Computed values

r2SCAN run on LiFeAlH6 (R3) finished: K0 = 47 GPa
r2SCAN+rVV10 run on Fe2Au5As3 (P1) finished: volume per atom = 16.9 A^3/atom
r2SCAN run on MgTiIrAl (F-43m) finished: electron Fröhlich coupling constant = 0.502, polaron binding energy E_pol (electron) = 15 meV, polaronic electron mass = 0.94 mₑ, Fröhlich electron-phonon coupling parameter for holes = 0.527, hole polaron binding energy = 16 meV, hole effective mass including the polaron correction = 1.1 mₑ
PBEsol+DMFT run on Hf2NbSb (P4/mmm) finished: maximum PM-phase persistent d-shell moment = 0.092 μ_B, max. instantaneous d moment = 1.699 μ_B, quasiparticle mass renormalisation = 1.049
r2SCAN run on Hf2IrAu3 (P4mm) finished: K0 = 185 GPa
r2SCAN run on Y3Ru2Cu (P4/mmm) finished: plasma frequency ωp = 4.61 eV, RMS Fermi velocity = 5.59 ×10⁵ m/s, resistivity–mean free path product (ρλ) = 13.9 ×10⁻¹⁶ Ω m², smallest intraband plasma frequency = 4.07 eV, ωp,max = 5.54 eV, ρ0λ along the best axis = 10.1 ×10⁻¹⁶ Ω m²
vdW-DF2 run on MgLaAu2Zn2 (P-3m1) finished: minimum optical phonon frequency ω_min at the Γ point (imaginary modes negative) = 37.45 cm^-1
r2SCAN run on BaSnF6 (R-3), 119Sn Mössbauer spectrum finished: tin isomer shift referenced to SnO2 or CaSnO3 = -0.27 mm/s, quadrupole splitting (QS) at the Sn site = 0.41 mm/s, EFG Vzz (Sn) = -4.90 ×10²¹ V/m², EFG asymmetry parameter η at the Sn site = 0.00